First-principles data

formula, space group, theory, result
Ni15O16, No. 166, r2SCAN+U shifted to the HSE06 gap, static refractive index n(0) 2.36; high-frequency dielectric constant 5.56; optical constant n at 589 nm 2.59; static electronic birefringence 0.224; optical birefringence at 589 nm 0.328; threshold energy for direct absorption of 1 per micrometer 1.88 eV
Sr4BiAsI2, P2/m, r2SCAN+rVV10 shifted to the HSE06 gap, static refractive index n(0) 2.46; high-frequency dielectric constant 6.03; optical constant n at 589 nm 2.93; static electronic birefringence 0.038; optical birefringence at 589 nm 0.245; threshold energy for direct absorption of 1 per micrometer 1.83 eV
RbYbBr3, No. 62, r2SCAN shifted to the HSE06 gap+SOC, static refractive index n(0) 1.75; high-frequency dielectric constant 3.05; optical constant n at 589 nm 1.80; static electronic birefringence 0.009; optical birefringence at 589 nm 0.012; threshold energy for direct absorption of 1 per micrometer 3.14 eV
PbGe(PO4)2, No. 12, r2SCAN shifted to the HSE06 gap+SOC, static refractive index n(0) 1.79; high-frequency dielectric constant 3.20; optical constant n at 589 nm 1.81; static electronic birefringence 0.050; optical birefringence at 589 nm 0.052; Abbe value 46
Ba4PHS2, No. 74, r2SCAN+rVV10 shifted to the HSE06 gap, static refractive index n(0) 2.32; high-frequency dielectric constant 5.40; optical constant n at 589 nm 2.57; static electronic birefringence 0.046; optical birefringence at 589 nm 0.310; threshold energy for direct absorption of 1 per micrometer 1.48 eV
VMoO5, No. 1, r2SCAN+U+rVV10 shifted to the HSE06 gap, static refractive index n(0) 2.38; high-frequency dielectric constant 5.68; optical constant n at 589 nm 2.73; static electronic birefringence 0.341; optical birefringence at 589 nm 0.820; threshold energy for direct absorption of 1 per micrometer 2.17 eV
Y2MgCoO6, R-3, r2SCAN+U shifted to the HSE06 gap, static refractive index n(0) 2.28; high-frequency dielectric constant 5.21; optical constant n at 589 nm 2.43; static electronic birefringence 0.029; optical birefringence at 589 nm 0.008; threshold energy for direct absorption of 1 per micrometer 2.79 eV
Na2Ca3I8, C2/m, r2SCAN shifted to the HSE06 gap+SOC, static refractive index n(0) 1.88; high-frequency dielectric constant 3.53; optical constant n at 589 nm 1.93; static electronic birefringence 0.008; optical birefringence at 589 nm 0.009; Abbe value 24
TlFe(PO4)2, No. 119, r2SCAN+U shifted to the HSE06 gap, static refractive index n(0) 1.95; high-frequency dielectric constant 3.81; optical constant n at 589 nm 2.02; static electronic birefringence 0.117; optical birefringence at 589 nm 0.135; Abbe value 16
Bi3TaO7, No. 2, r2SCAN shifted to the HSE06 gap+SOC, static refractive index n(0) 2.39; high-frequency dielectric constant 5.71; optical constant n at 589 nm 2.51; static electronic birefringence 0.032; optical birefringence at 589 nm 0.042; Abbe value 16
Na2MnSnSe4, No. 82, r2SCAN+rVV10 shifted to the HSE06 gap, static refractive index n(0) 2.29; high-frequency dielectric constant 5.24; optical constant n at 589 nm 2.53; static electronic birefringence 0.098; optical birefringence at 589 nm 0.048; threshold energy for direct absorption of 1 per micrometer 2.28 eV
WN2, No. 181, r2SCAN shifted to the HSE06 gap, static refractive index n(0) 2.86; high-frequency dielectric constant 8.16; optical constant n at 589 nm 3.84; static electronic birefringence 0.129; optical birefringence at 589 nm 0.253; threshold energy for direct absorption of 1 per micrometer 1.87 eV
KTl4Cl5, No. 71, r2SCAN+rVV10 shifted to the HSE06 gap, static refractive index n(0) 1.99; high-frequency dielectric constant 3.97; optical constant n at 589 nm 2.07; static electronic birefringence 0.025; optical birefringence at 589 nm 0.032; Abbe value 17
Tl2ZnBr8, No. 12, r2SCAN+rVV10 shifted to the HSE06 gap, static refractive index n(0) 2.10; high-frequency dielectric constant 4.42; optical constant n at 589 nm 2.27; static electronic birefringence 0.189; optical birefringence at 589 nm 0.214; threshold energy for direct absorption of 1 per micrometer 2.40 eV
Rb2YPuO4, P2/m, r2SCAN shifted to the HSE06 gap, static refractive index n(0) 1.94; high-frequency dielectric constant 3.76; optical constant n at 589 nm 2.05; static electronic birefringence 0.132; optical birefringence at 589 nm 0.185; threshold energy for direct absorption of 1 per micrometer 2.40 eV
AgIn(BF4)2, No. 147, r2SCAN shifted to the HSE06 gap, static refractive index n(0) 1.49; high-frequency dielectric constant 2.23; optical constant n at 589 nm 1.51; static electronic birefringence 0.011; optical birefringence at 589 nm 0.013; Abbe value 47
CrV6Sb3O24, No. 146, r2SCAN+U shifted to the HSE06 gap, static refractive index n(0) 1.93; high-frequency dielectric constant 3.73; optical constant n at 589 nm 1.99; static electronic birefringence 0.009; optical birefringence at 589 nm 0.010; Abbe value 21
Ba2CeUO6, C2/m, r2SCAN+U shifted to the HSE06 gap, static refractive index n(0) 1.96; high-frequency dielectric constant 3.84; optical constant n at 589 nm 1.99; static electronic birefringence 0.023; optical birefringence at 589 nm 0.024; Abbe value 37
Ra2Cu2US5, C2/m, r2SCAN shifted to the HSE06 gap, static refractive index n(0) 2.47; high-frequency dielectric constant 6.11; optical constant n at 589 nm 2.81; static electronic birefringence 0.196; optical birefringence at 589 nm 0.562; threshold energy for direct absorption of 1 per micrometer 2.04 eV
CaAl2TiO6, C2/c, r2SCAN shifted to the HSE06 gap, static refractive index n(0) 1.76; high-frequency dielectric constant 3.11; optical constant n at 589 nm 1.79; static electronic birefringence 0.092; optical birefringence at 589 nm 0.096; Abbe value 43
K3Pb2PaS6, No. 12, r2SCAN+rVV10 shifted to the HSE06 gap, static refractive index n(0) 2.36; high-frequency dielectric constant 5.57; optical constant n at 589 nm 2.50; static electronic birefringence 0.221; optical birefringence at 589 nm 0.288; Abbe value 12
SrAgIrF6, No. 163, r2SCAN shifted to the HSE06 gap, static refractive index n(0) 1.70; high-frequency dielectric constant 2.89; optical constant n at 589 nm 1.72; static electronic birefringence 0.037; optical birefringence at 589 nm 0.042; Abbe value 39
PdVF6, P-1, r2SCAN+U shifted to the HSE06 gap, static refractive index n(0) 1.80; high-frequency dielectric constant 3.23; optical constant n at 589 nm 1.87; static electronic birefringence 0.065; optical birefringence at 589 nm 0.093; Abbe value 12
BaSrBiSbO6, No. 2, r2SCAN shifted to the HSE06 gap+SOC, static refractive index n(0) 2.17; high-frequency dielectric constant 4.70; optical constant n at 589 nm 2.27; static electronic birefringence 0.028; optical birefringence at 589 nm 0.033; Abbe value 15
K2Cd(CO3)2, No. 166, r2SCAN shifted to the HSE06 gap, static refractive index n(0) 1.62; high-frequency dielectric constant 2.64; optical constant n at 589 nm 1.64; static electronic birefringence 0.148; optical birefringence at 589 nm 0.158; Abbe value 59
GdCl3, P63/m, r2SCAN shifted to the HSE06 gap, static refractive index n(0) 1.87; high-frequency dielectric constant 3.49; optical constant n at 589 nm 1.90; static electronic birefringence 0.046; optical birefringence at 589 nm 0.048; Abbe value 44
Co3Mn3Nb2O16, No. 1, r2SCAN+U shifted to the HSE06 gap, static refractive index n(0) 2.50; high-frequency dielectric constant 6.24; optical constant n at 589 nm 2.69; static electronic birefringence 0.147; optical birefringence at 589 nm 0.185; threshold energy for direct absorption of 1 per micrometer 2.67 eV
BeGaVO4, No. 63, r2SCAN+U shifted to the HSE06 gap, static refractive index n(0) 1.95; high-frequency dielectric constant 3.80; optical constant n at 589 nm 1.99; static electronic birefringence 0.140; optical birefringence at 589 nm 0.156; Abbe value 35
CsPt(SO4)2, No. 2, r2SCAN shifted to the HSE06 gap, static refractive index n(0) 1.93; high-frequency dielectric constant 3.71; optical constant n at 589 nm 2.24; static electronic birefringence 0.430; optical birefringence at 589 nm 0.578; threshold energy for direct absorption of 1 per micrometer 1.82 eV
Tl3MoBr7, No. 8, r2SCAN+U+rVV10 shifted to the HSE06 gap, static refractive index n(0) 3.59; high-frequency dielectric constant 12.9; optical constant n at 589 nm 2.00; static electronic birefringence 2.532; optical birefringence at 589 nm 0.369; threshold energy for direct absorption of 1 per micrometer 0.29 eV
Ba2PbO3, No. 2, r2SCAN shifted to the HSE06 gap, static refractive index n(0) 2.05; high-frequency dielectric constant 4.22; optical constant n at 589 nm 2.13; static electronic birefringence 0.097; optical birefringence at 589 nm 0.113; Abbe value 18
Rb6O(PO4)Cl, No. 216, r2SCAN shifted to the HSE06 gap, static refractive index n(0) 1.59; high-frequency dielectric constant 2.54; optical constant n at 589 nm 1.63; Abbe value 18; threshold energy for direct absorption of 1 per micrometer 3.11 eV; theoretical energy difference ΔE (absorption onset minus band gap) 0.11 eV